Calculated properties

crystal; space group; method; result
Hg8Pu; I4/mmm, no. 139; r²SCAN; "cell volume V 451.3 Å³; number of formula units Z 2"
In3AlMo2Sc; Cm, no. 8; GGA-PBEsol; "cell volume V (Z = 4) 527.0 Å³; volume per atom 18.82 Å³"
Ga2InB2P5; R3m, no. 160; r2SCAN+D3(BJ)-ATM; "cell volume V (hexagonal axes) 526.8 Å³; number of atoms in the cell 30"
ScZrCu10; Pmmm; r²SCAN; "cell volume V 163.7 Å³; number of atoms in the cell 12; volume per atom 13.64 Å³"
Hg2SSe; P3m1; GGA-PBEsol; "cell volume V 109.0 Å³; number of formula units Z 1"
Ge2BiSbS5; R3m, no. 160; LDA; "cell volume V (hexagonal axes) 587.7 Å³; number of formula units Z 3; volume per atom 21.77 Å³"
CaFe2P2; I4/mmm; GGA-PBE; cell volume V (Z = 2) 146.4 Å³
CdAg2SiTeSe3; Cm, no. 8; r2SCAN+rVV10; "cell volume V (Z = 2) 424.6 Å³; volume per atom 26.54 Å³"
PuP2ClO8; C2/m, no. 12; r²SCAN; cell volume V (Z = 2) 421.9 Å³
SnSc2N; R-3m, no. 166; r2SCAN+D3(BJ)-ATM; cell volume V (hexagonal axes, Z = 3) 201.6 Å³
PtPb3S7Te; R3m, no. 160; r2SCAN+rVV10; cell volume V (hexagonal axes, 36 atoms) 931.6 Å³
CoMnP; F-43m, no. 216; GGA-PBE; "cell volume V 153.5 Å³; number of formula units Z 4"
LaWN2; P4/mmm; TM; "cell volume V (4 atoms) 56.76 Å³; volume per atom 14.19 Å³"
Sn5PbCa2; Pmmm, no. 47; GGA-PBEsol; "cell volume V 210.5 Å³; number of atoms in the cell 8"
SiPbN2F2; Cmmm, no. 65; GGA-PBEsol; "cell volume V 140.3 Å³; number of formula units Z 2; volume per atom 11.69 Å³"
La2TeSeO6F2; P1, no. 1; r²SCAN; "cell volume V 229.4 Å³; number of formula units Z 1"
Zr2HfC2N; P3m1, no. 156; PET-OMAD-S (machine-learned potential); cell volume V (6 atoms) 73.62 Å³
TaLu2N3O; Immm, no. 71; GGA-PBEsol; "cell volume V 182.4 Å³; number of atoms in the cell 14"
InCs3O3; C2/m, no. 12; r2SCAN+rVV10; "cell volume V 688.2 Å³; number of formula units Z 4; volume per atom 24.58 Å³"
AlZn2; C2/m, no. 12; r²SCAN; cell volume V (12 atoms) 180.4 Å³
Ag2SrGeS2Se2; C2, no. 5; PET-OMAD-S (machine-learned potential); "cell volume V 370.6 Å³; number of formula units Z 2; volume per atom 23.16 Å³"
cesium platinide (Cs2Pt); P63/mmc, no. 194; r²SCAN; cell volume V (6 atoms) 228.0 Å³
TiCu2Si; F-43m; r²SCAN; cell volume V (16 atoms) 207.1 Å³
ferroelectric LN; -; GGA-PBE; cell volume V (hexagonal axes, Z = 6) 327.0 Å³